Computed values

| Compound | Method | Result |
|---|---|---|
| BaTiO3 (100) [P4mm] with a Mo (110) [Im-3m] overlayer | r²SCAN+rVV10 | shortest interatomic distance across the interface 2.16 Å; interfacial dipole shift 0.31 eV |
| P43212 SiO2(001) on Pmc21 AlGaN2(100) [wurtzite (11-20)] | r²SCAN+rVV10 | shortest interatomic distance across the interface 1.72 Å |
| Fd-3m LaRh2(100) on Pnma MoO3(100) | r²SCAN+rVV10 | shortest interatomic distance across the interface 2.09 Å; interfacial dipole shift -3.79 eV |
| Im-3m Mo(100) on P63mc GaN(10-10) | r²SCAN+rVV10 | shortest interatomic distance across the interface 2.08 Å; interfacial dipole shift -0.610 eV |
| AlP (110) [F-43m] with a NiB (111) [Cmcm] overlayer | r²SCAN+rVV10 | shortest interatomic distance across the interface 2.01 Å; interfacial dipole shift 0.734 eV |
| InSb (100) [F-43m] with a FeSe2 (010) [Pnnm] overlayer | r²SCAN+rVV10 | shortest interatomic distance across the interface 2.50 Å |
| Cu2HgSiSe4 (110) [Pmn2_1] with a VNi3 (101) [I4/mmm] overlayer | r²SCAN+rVV10 | shortest interatomic distance across the interface 2.21 Å; interfacial dipole shift -0.77 eV |
| InP (110) [F-43m] with a SiO2 (100) [I-42d] overlayer | r²SCAN+rVV10 | shortest interatomic distance across the interface 1.68 Å |